Computed values

WLuSr2O6 (space group No. 12) was studied in r2SCAN+U, where its electron density of states mass equals 2.2 m_e, its effective density of conduction states at 300 K equals 8.2e+19 per cm³, its distance to the next conduction band of its spin equals 0.11 eV, its hole mass equals 5.2 m_e, its hole density of states mass equals 7.5 m_e and its effective density of valence states at 300 K equals 5.2e+20 per cm³.
Within r2SCAN+rVV10, HgCaSrP2 (space group No. 36) is found to have a distance to the next valence band of 0.13 eV.
Within HSE12s+SOC, Al3InN3As (space group No. 160) (+1.5% biaxial strain in the (0001) plane) (remark: doubtful) is found to have an energy relative to the unstrained cell of 5.630 meV/atom.
Within r2SCAN+rVV10 shifted to the HSE06 gap, LiKICl (space group No. 156) is found to have a refractive index at 589 nm (across c) of 1.71 and a refractive index at 589 nm (along c) of 1.67.